First-principles data

- hexagonal lanthanum fluoride (LaF3) (#194), conduction-band electrons: r²SCAN with spin–orbit coupling (remark: The electrons are so heavy that they may hop rather than move in bands, which the calculation assumes) maximum power factor divided by relaxation time at 300 K 3.1 ×10¹⁰ W/(m K² s), maximum power factor divided by relaxation time at 600 K 1.9 ×10¹⁰ W/(m K² s), maximum power factor divided by relaxation time at 900 K 1.4 ×10¹⁰ W/(m K² s)